Simulation summary

## C2H5N7O4 in P2_1/c, no. 14, at 1.5 GPa
rVV10 results
remark: without LO-TO splitting
highest optical phonon frequency at Γ: 3300 1/cm

## Pt5Au in Cmmm, no. 65
r²SCAN results
remark: without LO-TO splitting
highest optical phonon frequency at Γ: 181 1/cm

## NiCoCrO4 in P4122
r2SCAN+U results
remark: without LO-TO splitting
highest optical phonon frequency at Γ: 664 1/cm

## Sr2NbMoO6 in C2/m, no. 12
r2SCAN+U results
remark: without LO-TO splitting
highest optical phonon frequency at Γ: 795 1/cm

## Ti3Au in P4/mmm, no. 123, +2% biaxial strain in the (001) plane
HSE12s results
remark: without LO-TO splitting
highest optical phonon frequency at Γ: 269 1/cm

## Ag3Bi3ZrS8 in R-3m
r²SCAN results
remark: has imaginary modes; without LO-TO splitting
highest optical phonon frequency at Γ: 295 1/cm

## GaVO4 in R3c, no. 161
r²SCAN results
remark: without LO-TO splitting
highest optical phonon frequency at Γ: 1035 1/cm

## TiAuIn in F-43m
r²SCAN results
remark: without LO-TO splitting
highest optical phonon frequency at Γ: 198 1/cm

## apatite-type Sr10(PO4)6S
r²SCAN results
remark: without LO-TO splitting
highest optical phonon frequency at Γ: 1106 1/cm

## LuScNb2O8 in Cm, no. 8
MACE-MPA-0 (machine-learned potential) results
remark: without LO-TO splitting
highest optical phonon frequency at Γ: 859 1/cm

## In3SbS6 in P2_1/m, no. 11
PBEsol results
remark: without LO-TO splitting
highest optical phonon frequency at Γ: 340 1/cm

## In2AlGaS4 in Cm, no. 8, -0.5% biaxial strain in the (010) plane
PBEsol results
remark: without LO-TO splitting
highest optical phonon frequency at Γ: 468 1/cm